{"formula": "cubic Si (100) covered by rhombohedral Bi2GeTe4 (0001), coincidence cell 4", "xc": "r2SCAN+rVV10 with HSE06 band edges", "valence-band edge of the film above that of the substrate [eV]": -0.147, "conduction-band edge of the film above that of the substrate [eV]": -0.919}